compound & symmetry & system & theory & remark & result \\
\hline
Nd$_3$Ni$_2$O$_9$Ta & P2$_1$/c & - & r²SCAN+U & - & average volume per atom 12.3 Å³ per atom \\
TiNb3Al2C2 & P3m1 & - & r2SCAN & - & bulk modulus 176 GPa \\
BiRhTiO6 & P312 & - & r2SCAN & - & bulk modulus 110 GPa \\
C2H8Cl3MnN & P21/c & - & r²SCAN+rVV10 & - & C$_{44}$ 9.4 GPa; C$_{55}$ 7.3 GPa; C$_{66}$ 6.3 GPa; C$_{15}$ 1.4 GPa; C$_{25}$ 1.0 GPa; C$_{35}$ -5.3 GPa \\
CaGe$_2$Zn$_3$ & C2/m & - & r2SCAN & metallic, and in good metals electrons carry most of the heat & K/G 2.88; v$_l$ 4.08 km s⁻¹; shear wave velocity 1.99 km s⁻¹; average speed of sound 2.23 km s⁻¹; Debye characteristic temperature 251 K; glass limit of κ$_{lat}$ 0.64 W/mK \\
CrSe$_3$Sn & R$\bar{3}$ & - & r2SCAN & - & nearest-neighbour Cr–Se distance 2.53 Å; nearest-neighbour Sn–Se distance 2.76 Å \\
B$_4$ReRu & P$\bar{6}$m2 & - & r2SCAN & - & average volume per atom 9.0 Å³ per atom \\
AlCo$_4$Fe$_3$ & P4/mmm & - & r2SCAN & - & average on-site IFC (Fe) 198 N/m; average on-site IFC (Co) 194 N/m; average on-site IFC (Al) 172 N/m \\
FMoO$_4$P & C2/c & - & PBEsol & - & net magnetization 0.29 Bohr magnetons per atom \\
olivine-type Ca$_2$S$_4$Si & - & for T = 300 K & r2SCAN & - & κ$_L$,a 2.6 W/mK; κ$_L$,b 3.8 W/mK; κ$_L$,c 5.2 W/mK \\
Pd$_2$Sc$_2$Zn & Immm & - & MS-PBEl & - & average DOS within approximately ±0.2 eV of the Fermi level 0.621 states/eV per atom \\
GeSc$_2$Te$_4$ & C2/m & - & r²SCAN+rVV10 & - & G-modulus 29 GPa; elastic modulus (E) 69 GPa \\
Hf$_2$InPt$_9$ & P4/mmm & - & r2SCAN & - & average volume per atom 16.1 Å³ per atom \\
Ag$_3$PdY$_4$ & P4/mmm & - & r2SCAN & - & nearest-neighbour Y–Pd distance 3.05 Å; nearest-neighbour Y–Ag distance 3.12 Å \\
GaZn & C2/m & - & r2SCAN & - & average Zn Bader charge 0.05 e; average Ga Bader charge -0.05 e \\
CaNaPaS$_4$ & Imma & - & r²SCAN+rVV10 & - & computed band gap 1.94 eV \\
As$_4$HgIn$_4$Se & R3m & La atom occupying a Hg lattice site (LaHg), in the growth limit that most favours this defect & r²SCAN+rVV10 with HSE06 band edges & - & formation energy at the VBM for charge state +1 1.20 eV; formation energy at the VBM for charge state 0 1.50 eV \\
FeSi & Pm$\bar{3}$m & biaxial ε$_∥$ = +1%, (001) plane & HISS & - & lowest zone-centre optic mode frequency (negative when imaginary) 327.3 1/cm \\
HfPt$_8$ & I4/mmm & - & r2SCAN & metallic, and in good metals electrons carry most of the heat & K/G 2.98; v$_l$ 4.27 km s⁻¹; shear wave velocity 2.06 km s⁻¹; average speed of sound 2.31 km s⁻¹; Debye characteristic temperature 275 K; glass limit of κ$_{lat}$ 0.75 W/mK \\
Au2ZnGeTe4 & I-4 & - & PET-OMat-S (machine-learned potential) & - & lowest zone-centre optic mode frequency (negative when imaginary) 19.90 1/cm \\
K2GeTe3 & P-1 & - & r²SCAN+rVV10 & - & formation energy from the elements -0.74 eV/atom \\
Sn$_2$Ti$_3$Zr$_3$ & P$\bar{6}$m2 & 1/1 superlattice & SCAN & - & average DOS within approximately ±0.4 eV of the Fermi level 1.054 states/eV per atom \\
Co$_2$SSe$_3$ & C2/m & - & r²SCAN+rVV10 & - & imaginary dielectric function ε$_2$ (interband only) at 0.5 eV 41; imaginary dielectric function ε$_2$ (interband only) at 0.75 eV 28; imaginary dielectric function ε$_2$ (interband only) at 1 eV 23; imaginary dielectric function ε$_2$ (interband only) at 1.25 eV 24; imaginary dielectric function ε$_2$ (interband only) at 1.5 eV 18; imaginary dielectric function ε$_2$ (interband only) at 2 eV 17 \\
S$_3$Sn$_2$Tl$_2$ & C2/c & In atom occupying a Sn lattice site (InSn), 1 of 8 replaced & r2SCAN & - & total spin magnetic moment of the cell 1 μ_B; maximum atom-resolved spin moment 0.193 μ_B \\
Ac$_3$N$_5$P & I4/mcm & - & r2SCAN & - & saturation magnetization 0.081 T; DOS spin polarization at E$_F$ -87 % \\
wurtzite BeTe & P6$_3$mc & biaxial ε$_∥$ = -0.75%, (11$\bar{2}$0) plane & r2SCAN & - & lowest zone-centre optic mode frequency (negative when imaginary) 69.23 1/cm; Tr(κ$_L$)/3 at 300 K 65.83 W/mK; lattice thermal conductivity κ$_⊥$ (normal to c) at 300 K 66.17 W/mK; lattice thermal conductivity κ$_L$ along c at 300 K 65.14 W/mK; isotropic average of the lattice thermal conductivity tensor at 300 K in the absence of isotopic disorder 134.0 W/mK \\
In2Se3-oct on MoTe2 & - & - & r²SCAN+rVV10 & unreliable, as it has next to no gap & binding energy E$_b$ 15.8 meV Å⁻²; d$_{int}$ 3.65 Å; interfacial dipole 0.562 eV \\
CoCuAl3 & P3m1 & spin-orbit: if heavy & r2SCAN & - & r2SCAN resistivity of a square wire of width 8 nm at 300 K, including any spin-orbit correction 20.0 μΩ cm \\
STeZn$_2$ & P$\bar{4}$m2 & - & r2SCAN & - & principal component of the electric field gradient at the sulfur site -3.58 ×10²¹ V/m²; η of the EFG at S 0.00; magnitude of the S quadrupole coupling constant 6.01 MHz; highest zero-field quadrupole resonance frequency of the S nuclei 3.00 MHz \\
Ba$_6$S$_2$Se$_3$Te & C2/m & - & r²SCAN+rVV10 shifted to the HSE06 gap & - & long-wavelength index of refraction 2.20; ion-clamped dielectric constant 4.83; refractive index at 589 nm 2.34; Δn (long-wavelength limit) 0.002; refractive-index anisotropy at 589 nm 0.008; photon energy at which the direct absorption coefficient reaches 1 μm⁻¹ 2.84 eV \\
AlCCrV & P$\bar{3}$m1 & - & r2SCAN & - & V 3d PDOS at E$_F$ (states/eV/V atom) 1.14; Cr 3d PDOS at E$_F$ (states/eV/Cr atom) 1.16; Al 3p PDOS at E$_F$ (states/eV/Al atom) 0.14; C 2p PDOS at E$_F$ (states/eV/C atom) 0.095 \\
O$_6$SnTeZn & P321 & - & r2SCAN & signs depend on the cell's orientation & piezoelectric coefficient d$_{11}$ 1.2 pC/N; piezoelectric coefficient d$_{14}$ -3.1 pC/N \\